First-principles data

| Formula | Symmetry | Functional | Result |
|---|---|---|---|
| Zn2SSe | P3m1, no. 156 | DFT-PBE | volume of the conventional unit cell 174.7 Å³; number of formula units Z 2; volume per atom 21.83 Å³ |
| B2 CoGa | Pm-3m | DFT-PBE | volume of the conventional unit cell 23.97 Å³; number of atoms in the cell 2 |
| K3SiTe3 | C2/m, no. 12 | DFT-r2SCAN | volume of the conventional unit cell 1057 Å³; number of atoms in the cell 28; volume per atom 37.75 Å³ |
| WNiP | P-62m, no. 189 | DFT-r2SCAN | volume of the conventional unit cell (9 atoms) 109.4 Å³ |
| YTeSe | Cmcm, no. 63 | r2SCAN+rVV10 | volume of the conventional unit cell (12 atoms) 333.7 Å³; volume per atom 27.81 Å³ |
| CaZnTe2 | P-31m, no. 162 | r2SCAN+SOC | volume of the conventional unit cell 342.4 Å³; number of atoms in the cell 12; volume per atom 28.53 Å³ |
| MgPtNiAl | F-43m, no. 216 | DFT-r2SCAN | volume of the conventional unit cell 219.9 Å³; number of atoms in the cell 16; volume per atom 13.74 Å³ |
| GeSi4 | I41/amd, no. 141 | DFT-r2SCAN | volume of the conventional unit cell 412.2 Å³; number of atoms in the cell 20 |